Computed values

At the DFT (r2SCAN) level, Zr4Co4Ge7 (I4/mmm) shows a density ρ of 8.11 g cm⁻³, a formation energy with respect to competing phases of -1 meV atom⁻¹, a cohesive energy per atom of 5.15 eV/atom and a D(EF) of 0.44 per eV per atom.

At the DFT (PBEsol) level, NaIrSSe (R3m) shows an elastic constant C13 of 40.99 GPa, an elastic constant C33 of 77.34 GPa, an elastic constant C44 of 11.87 GPa, a Poisson's ratio νH in the Hill approximation of 0.333, a vL (polycrystal) of 3.807 km/s and a transverse sound velocity vt of the polycrystalline aggregate of 1.905 km/s.